CaPd12Sn3 [P4/mmm] was studied in PBEsol, where its incompressibility equals 158 GPa.
CrPtGa [Cm] was studied in r2SCAN, where its incompressibility equals 149 GPa.
Ti₂NbZnC [P4/mmm] was studied in r2SCAN, where its incompressibility equals 171 GPa.
Fe₃Ni₇ [C2/m] was studied in PBEsol, where its incompressibility equals 220 GPa.